Simulation summary

We ran HSE on GeMg2O6Ti (R3) and found that its net moment per formula unit is 0.00 μB.
When Fe14CoNi (I4/mmm) is calculated with r²SCAN (remark: another spin order may be lower), the net moment per formula unit is 39.00 μB.
When Cu4GaMnSnZn (P4/mmm) is calculated with r²SCAN (remark: another spin order may be lower), the net moment per formula unit is 3.98 μB.
We ran r²SCAN on GaN4PZn2 (I-4) and found that its net moment per formula unit is 0.00 μB.
We ran r2SCAN+rVV10 on LaNd2O12Ta3 (P21) (remark: 4f moments left out) and found that its net moment per formula unit is 0.00 μB.
When O5PbSiTi (C2/c) is calculated with r²SCAN, the net moment per formula unit is 0.00 μB.
When PTa (P-6m2) is calculated with r²SCAN, the net moment per formula unit is 0.00 μB.
When As2Na2Pd (P21/c) is calculated with r2SCAN+rVV10, the net moment per formula unit is 0.00 μB.
We ran r2SCAN+U on infinite-layer CaCuO2 and found that its net moment per formula unit is 0.00 μB.
When VSnS2Se2 (P-3m1) is calculated with rev-vdW-DF2 (remark: another spin order may be lower), the net moment per formula unit is 1.02 μB.
When Ni2Rh3Si3 (Pbam) is calculated with r²SCAN, the net moment per formula unit is 0.00 μB.
When Sr2Nb5O9 (P4/mmm) is calculated with r²SCAN, the net moment per formula unit is 0.00 μB.
When Ag3NbSe4 (P-43m) is calculated with GGA-PBE, the net moment per formula unit is 0.00 μB.
We ran HSE on K2CuGaP2 (P42/m) and found that its net moment per formula unit is 0.00 μB.
We ran r²SCAN on LiMoO6Ru (R3) and found that its net moment per formula unit is 0.00 μB.
When BaPt (Cmcm) is calculated with GGA-PBE, the net moment per formula unit is 0.00 μB.